Computed values

Task: estimate the optB86b-vdW result for AlN8Sc5Y2 (#21).
Answer: cell volume V (32 atoms) 380.8 Å³ and volume per atom 11.90 Å³

Q: What does r2SCAN+rVV10 give for As2GaNaRb2 (#72)?
A: The cell volume is 686.6 Å³ and the number of formula units Z is 4.

Q: What does r2SCAN+U give for Sc3VO6 (R-3)?
A: The unit cell volume (hexagonal axes, Z = 6) is 690.0 Å³.

Task: estimate the r2SCAN result for BCu2LaS4 (#152).
Answer: unit cell volume 426.0 Å³ and number of atoms in the cell 24

Q: What does r2SCAN give for CLa2Sn2Ti2 (#139)?
A: The cell volume V is 324.2 Å³, the number of atoms in the cell is 14 and the volume per atom is 23.16 Å³.

Task: estimate the PBEsol result for Al4As2BiN (#82).
Answer: conventional cell volume (16 atoms) 328.7 Å³

Q: What does r2SCAN give for Fe6Hf5Sc (#71)?
A: The conventional cell volume is 363.4 Å³ and the number of formula units Z is 2.

Task: estimate the r2SCAN result for Al2C3MgNb6 (#9).
Answer: unit cell volume 717.1 Å³, number of atoms in the cell 48 and volume per atom 14.94 Å³

Task: estimate the r2SCAN result for plumbous bromide (#150).
Answer: unit-cell volume (9 atoms) 274.9 Å³ and volume per atom 30.54 Å³

Q: What does r2SCAN+U give for CaCrSi4O10 (P4/ncc)?
A: The cell volume V is 827.5 Å³, the number of atoms in the cell is 64 and the volume per atom is 12.93 Å³.

Q: What does r2SCAN+SOC give for Na2Rb2SeTe (#99)?
A: The conventional cell volume is 205.6 Å³, the number of formula units Z is 1 and the volume per atom is 34.26 Å³.

Q: What does r2SCAN+U give for molybdenum(IV) oxide (#141)?
A: The volume of the unit cell is 155.4 Å³, the number of formula units Z is 4 and the volume per atom is 12.95 Å³.